DFT results

chalcopyrite silver gallium selenide, Ag 3d core-level photoemission, reference: silver, in space group 225 / DFT-r2SCAN / binding energy relative to the valence band maximum: 367.46 eV / chemical shift of the core level: -0.84 eV / ΔBE (initial-state contribution): -1.74 eV / final-state relaxation component of ΔBE: 0.90 eV
orthorhombic copper germanate (Pmma, orthorhombic), Ge 3d core-level photoemission, reference: germanium, in space group 227 / DFT-r2SCAN / binding energy relative to the valence band maximum: 29.80 eV / chemical shift of the core level: 0.44 eV / ΔBE (initial-state contribution): -0.55 eV / final-state relaxation component of ΔBE: 0.99 eV
Ga4AsP3 (P-43m, cubic), As 3d core-level photoemission, reference: arsenic, in space group 166 / DFT-r2SCAN / binding energy relative to the valence band maximum: 40.27 eV / chemical shift of the core level: -1.43 eV / ΔBE (initial-state contribution): -1.80 eV / final-state relaxation component of ΔBE: 0.37 eV
cesium sodium tin oxide (CsNaSnO3) (Cmcm, orthorhombic), O 1s core-level photoemission / DFT-HSE06 / binding energy relative to the valence band maximum: 526.71 eV
magnesium vanadium oxide (MgV2O4) (I41/a, tetragonal), O 1s core-level photoemission / DFT-HSE06 / binding energy relative to the valence band maximum: 528.28 eV
strontium nickelate (P63mc, hexagonal), Ni 2p3/2 core-level photoemission / r2SCAN+U / binding energy relative to the valence band maximum: 857.75 eV
BaZr(BO3)2 (R-3), B 1s core level / DFT-HSE06 / binding energy relative to the valence band maximum: 188.11 eV
lead chloride iodide (Pnma, orthorhombic), I 3d5/2 core-level photoemission / DFT-HSE06 / binding energy relative to the valence band maximum: 614.15 eV
scandium titanium oxide (Sc2Ti2O7) (C2/m, monoclinic), O 1s core-level photoemission, reference: IrO2, in space group 136 / DFT-r2SCAN / binding energy relative to the valence band maximum: 527.52 eV / chemical shift of the core level: -2.48 eV / ΔBE (initial-state contribution): -3.94 eV / final-state relaxation component of ΔBE: 1.46 eV
geikielite (magnesium titanate) (R-3, rhombohedral), Mg 2p core-level photoemission, reference: magnesium, in space group 194 / DFT-r2SCAN / binding energy relative to the valence band maximum: 47.38 eV / chemical shift of the core level: -2.12 eV / ΔBE (initial-state contribution): -4.15 eV / final-state relaxation component of ΔBE: 2.03 eV
cubic silver phosphate, O 1s core-level photoemission / DFT-HSE06 / binding energy relative to the valence band maximum: 528.51 eV
sulvanite-type copper tantalum sulfide (P-43m, cubic), Ta 4f7/2 core-level photoemission / DFT-HSE06 / binding energy relative to the valence band maximum: 22.82 eV
Gd3BiO3 (C2/m), Bi 4f core level, reference: bismuth, in space group 166 / DFT-r2SCAN / binding energy relative to the valence band maximum: 156.46 eV / chemical shift of the core level: -0.54 eV / ΔBE (initial-state contribution): -0.71 eV / final-state relaxation component of ΔBE: 0.16 eV